Calculated properties

r2SCAN gives N2 Sr1 Ti1 [No. 129] (absolute temperature 300 K) a median mean free path of heat-carrying phonons of 28 nm, a median speed of heat-carrying phonons of 3.3 km/s and a median phonon lifetime (heat-carrying modes) of 9.8 ps.

r2SCAN+rVV10 gives Au3 Cs1 S2 [No. 164] (absolute temperature 300 K) a median mean free path of heat-carrying phonons of 8.0 nm, a median speed of heat-carrying phonons of 0.96 km/s and a median phonon lifetime (heat-carrying modes) of 7.4 ps.

r2SCAN+rVV10 gives Bi2 Sr1 Te4 [No. 166] (absolute temperature 300 K) a median mean free path of heat-carrying phonons of 29 nm, a median speed of heat-carrying phonons of 1.3 km/s and a median phonon lifetime (heat-carrying modes) of 22 ps.

r2SCAN gives In1 Pt2 Sb1 Ti2 [No. 122] (absolute temperature 600 K) a median mean free path of heat-carrying phonons of 69 nm, a median speed of heat-carrying phonons of 2.4 km/s and a median phonon lifetime (heat-carrying modes) of 20 ps.

r2SCAN predicts that Cu3 Sb4 Y3 [No. 220] (absolute temperature 600 K) has a median mean free path of heat-carrying phonons of 12 nm, a median speed of heat-carrying phonons of 2.4 km/s and a median phonon lifetime (heat-carrying modes) of 4.6 ps.

r2SCAN gives Gd2 S5 Sn1 [No. 55] (absolute temperature 600 K) a median mean free path of heat-carrying phonons of 10 nm, a median speed of heat-carrying phonons of 2.3 km/s and a median phonon lifetime (heat-carrying modes) of 4.4 ps.

r2SCAN+rVV10 predicts that AuS [C2/m] (at 300 K) has a median mean free path of heat-carrying phonons of 45 nm, a median speed of heat-carrying phonons of 2.1 km/s and a median phonon lifetime (heat-carrying modes) of 21 ps.

r2SCAN gives Li5 N4 Re1 [No. 59] (absolute temperature 600 K) a median mean free path of heat-carrying phonons of 21 nm, a median speed of heat-carrying phonons of 3.1 km/s and a median phonon lifetime (heat-carrying modes) of 6.3 ps.

r2SCAN predicts that Fe1 S5 Th2 [No. 15] (absolute temperature 600 K) has a median mean free path of heat-carrying phonons of 15 nm, a median speed of heat-carrying phonons of 2.2 km/s and a median phonon lifetime (heat-carrying modes) of 5.3 ps.

r2SCAN+U+rVV10 predicts that molybdenum dioxide [No. 160] (absolute temperature 600 K) has a median mean free path of heat-carrying phonons of 53 nm, a median speed of heat-carrying phonons of 4.9 km/s and a median phonon lifetime (heat-carrying modes) of 8.9 ps.

r2SCAN gives 2H-copper aluminum oxide (absolute temperature 600 K) a median mean free path of heat-carrying phonons of 22 nm, a median speed of heat-carrying phonons of 4.9 km/s and a median phonon lifetime (heat-carrying modes) of 3.6 ps.

r2SCAN+rVV10 gives Se2 Te1 Y2 [No. 71] (absolute temperature 600 K) a median mean free path of heat-carrying phonons of 8.9 nm, a median speed of heat-carrying phonons of 2.1 km/s and a median phonon lifetime (heat-carrying modes) of 4.4 ps.

r2SCAN predicts that Ag1 Mn1 S4 Sn1 [No. 74] (absolute temperature 300 K) has a median mean free path of heat-carrying phonons of 42 nm, a median speed of heat-carrying phonons of 2.1 km/s and a median phonon lifetime (heat-carrying modes) of 15 ps.

r2SCAN predicts that calcium nitride bromide [No. 166] (absolute temperature 600 K) has a median mean free path of heat-carrying phonons of 5.7 nm, a median speed of heat-carrying phonons of 2.9 km/s and a median phonon lifetime (heat-carrying modes) of 2.5 ps.

r2SCAN gives MgCdS2 [I-42d] (at 300 K) a median mean free path of heat-carrying phonons of 230 nm, a median speed of heat-carrying phonons of 2.4 km/s and a median phonon lifetime (heat-carrying modes) of 100 ps.

r2SCAN gives K1 O2 Rb1 Tl2 [No. 8] (absolute temperature 300 K) a median mean free path of heat-carrying phonons of 18 nm, a median speed of heat-carrying phonons of 1.4 km/s and a median phonon lifetime (heat-carrying modes) of 12 ps.